Computed values

| Crystal | Symmetry | Case | Theory | Result |
|---|---|---|---|---|
| Pd₄Cu | I4/mmm | start: PBEsol | G0W0 from PBEsol | electron lifetime at 2 eV (G0W0 on PBEsol) 7.5 fs; inelastic mean free path λ for electrons at 2 eV from one-shot GW with a PBEsol starting point 8.2 nm; PBEsol+G0W0 quasiparticle lifetime of holes 2 eV below the Fermi level 1.7 fs; PBEsol+G₀W₀ inelastic mean free path (IMFP) of 2 eV holes 0.5 nm; inelastic mean free path λ for electrons at 5 eV from one-shot GW with a PBEsol starting point 2.7 nm |
| Ba3Al2N4 | Pnna | - | DFT (r2SCAN) | nearest-neighbour Al–N distance 1.90 angstrom; nearest-neighbour Ba–N distance 2.64 angstrom |
| K₂Nb₄O₁₁ | C2/c | - | DFT (r2SCAN) | average volume per atom 12.4 A^3/atom |
| Ba₂LaPd₉ | R3̄m | - | DFT (r2SCAN) | 4d-projected electron count per Pd site in the occupied bands 9.4; band center ε_4d − E_F of occupied Pd states -2.41 eV |